Simulation summary

| compound | symmetry | functional | remark | result |
|---|---|---|---|---|
| TiAl3-type Ga3Ta | - | HSE06 with spin–orbit coupling | - | a-axis electrical conductivity per relaxation time σ/τ of the undoped material at 300 K 98 ×10¹⁸ per Ω m s; a-axis electrical conductivity per relaxation time σ/τ of the undoped material at 600 K 100 ×10¹⁸ per Ω m s; a-axis electrical conductivity per relaxation time σ/τ of the undoped material at 900 K 110 ×10¹⁸ per Ω m s; σcc/τ at zero doping and T = 300 K 53 ×10¹⁸ per Ω m s; σcc/τ at zero doping and T = 600 K 59 ×10¹⁸ per Ω m s; σcc/τ at zero doping and T = 900 K 70 ×10¹⁸ per Ω m s |
| PdRuHf2Sb2 | I-42d | HSE06 with spin–orbit coupling | - | intrinsic σ/τ at 600 K 0.00016 ×10¹⁸ per Ω m s; intrinsic σ/τ at 900 K 0.011 ×10¹⁸ per Ω m s |
| CdAg2GeTe2Se2 | C2 | HSE06 with spin–orbit coupling | - | intrinsic σ/τ at 600 K 0.0045 ×10¹⁸ per Ω m s; intrinsic σ/τ at 900 K 0.074 ×10¹⁸ per Ω m s |
| CdHgTeS | R3m | r2SCAN with spin–orbit coupling | The undoped crystal's own electrons and holes change the coefficient by 10 μV/K or more up to 10¹⁹ per cm³ at 300 K, up to 10¹⁹ at 600 K and up to 10²⁰ at 900 K, and the second set's often at heavier doping and lower temperature too. Those values, of which some even have their sign reversed, hang on the gap, and on giving electrons and holes the same relaxation time. r2SCAN can close a real gap. HSE06 gives these bands a gap of 0.04 eV | intrinsic σ/τ at 300 K 0.74 ×10¹⁸ per Ω m s; intrinsic σ/τ at 600 K 2.1 ×10¹⁸ per Ω m s; intrinsic σ/τ at 900 K 3.8 ×10¹⁸ per Ω m s |
| IrNbS4 | Pmn21 | r2SCAN with spin–orbit coupling | The undoped crystal's own electrons and holes change the coefficient by 10 μV/K or more up to 10¹⁸ per cm³ at 300 K, up to 10²⁰ at 600 K and up to 10²⁰ at 900 K, and the second set's often at heavier doping and lower temperature too. Those values, of which some even have their sign reversed, hang on the gap, and on giving electrons and holes the same relaxation time. r2SCAN usually makes a gap too narrow. HSE06 gives these bands a gap of 0.85 eV | intrinsic σ/τ at 300 K 0.0039 ×10¹⁸ per Ω m s; intrinsic σ/τ at 600 K 0.32 ×10¹⁸ per Ω m s; intrinsic σ/τ at 900 K 1.6 ×10¹⁸ per Ω m s |
| PtSeO3 | P21/m | r2SCAN with spin–orbit coupling | - | intrinsic σ/τ at 900 K 8.5e-05 ×10¹⁸ per Ω m s |
| Ca4SbAsO | I4mm | r2SCAN with spin–orbit coupling | - | intrinsic σ/τ at 900 K 0.00090 ×10¹⁸ per Ω m s |
| LaLiGe2 | Pnma | HSE06 with spin–orbit coupling | - | a-axis electrical conductivity per relaxation time σ/τ of the undoped material at 300 K 71 ×10¹⁸ per Ω m s; a-axis electrical conductivity per relaxation time σ/τ of the undoped material at 600 K 69 ×10¹⁸ per Ω m s; a-axis electrical conductivity per relaxation time σ/τ of the undoped material at 900 K 67 ×10¹⁸ per Ω m s; σb/τ (undoped, 300 K) 150 ×10¹⁸ per Ω m s; σb/τ (undoped, 600 K) 150 ×10¹⁸ per Ω m s; σb/τ (undoped, 900 K) 160 ×10¹⁸ per Ω m s |
| CdO | F-43m | r2SCAN with spin–orbit coupling | The undoped crystal's own electrons and holes change the coefficient by 10 μV/K or more up to 10¹⁹ per cm³ at 300 K, up to 10²⁰ at 600 K and up to 10²⁰ at 900 K, and the second set's often at heavier doping and lower temperature too. Those values, of which some even have their sign reversed, hang on the gap, and on giving electrons and holes the same relaxation time. r2SCAN usually makes a gap too narrow. HSE06 gives these bands a gap of 0.97 eV | intrinsic σ/τ at 300 K 0.45 ×10¹⁸ per Ω m s; intrinsic σ/τ at 600 K 1.6 ×10¹⁸ per Ω m s; intrinsic σ/τ at 900 K 3.4 ×10¹⁸ per Ω m s |
| SrTe2 | I4/mcm | HSE06 with spin–orbit coupling | - | intrinsic σ/τ at 600 K 0.0029 ×10¹⁸ per Ω m s; intrinsic σ/τ at 900 K 0.082 ×10¹⁸ per Ω m s |
| Pt2S3 | R-3m | HSE06 with spin–orbit coupling | - | a-axis electrical conductivity per relaxation time σ/τ of the undoped material at 300 K 290 ×10¹⁸ per Ω m s; a-axis electrical conductivity per relaxation time σ/τ of the undoped material at 600 K 290 ×10¹⁸ per Ω m s; a-axis electrical conductivity per relaxation time σ/τ of the undoped material at 900 K 290 ×10¹⁸ per Ω m s |
| AlIn2Sb3 | I-4m2 | r2SCAN with spin–orbit coupling | The undoped crystal's own electrons and holes change the coefficient by 10 μV/K or more up to 10¹⁹ per cm³ at 900 K, and the second set's often at heavier doping and lower temperature too. Those values hang on the gap, and on giving electrons and holes the same relaxation time. r2SCAN usually makes a gap too narrow. HSE06 gives these bands a gap of 0.70 eV | a-axis electrical conductivity per relaxation time σ/τ of the undoped material at 300 K 4.8e-05 ×10¹⁸ per Ω m s; a-axis electrical conductivity per relaxation time σ/τ of the undoped material at 600 K 0.018 ×10¹⁸ per Ω m s; a-axis electrical conductivity per relaxation time σ/τ of the undoped material at 900 K 0.17 ×10¹⁸ per Ω m s; σcc/τ at zero doping and T = 600 K 0.014 ×10¹⁸ per Ω m s; σcc/τ at zero doping and T = 900 K 0.13 ×10¹⁸ per Ω m s |